Simulation summary

| compound | space group | functional | result |
|---|---|---|---|
| K3Y(BO3)2 | No. 58 | r²SCAN | mean phonon frequency (K) 136 cm-1; mean phonon frequency (Y) 194 cm-1; mean phonon frequency (B) 888 cm-1; mean phonon frequency (O) 442 cm-1 |
| NaSmCoWO6 | No. 4 | r2SCAN+U | mean phonon frequency (Na) 180 cm-1; mean phonon frequency (Sm) 139 cm-1; mean phonon frequency (Co) 207 cm-1; mean phonon frequency (W) 196 cm-1; mean phonon frequency (O) 437 cm-1 |
| CuHgInTe3 | Cm | r2SCAN+rVV10 | mean phonon frequency 106 cm-1; Debye temperature of the mean phonon frequency 203 K; widest phonon gap 0 cm-1; zero point energy 19.6 meV/atom; isochoric specific heat at 298 K 0.191 J/(g K) |
| MnFeSi2O6 | No. 15 | r2SCAN+U | mean phonon frequency (Mn) 188 cm-1; mean phonon frequency (Fe) 197 cm-1; mean phonon frequency (Si) 585 cm-1; mean phonon frequency (O) 502 cm-1 |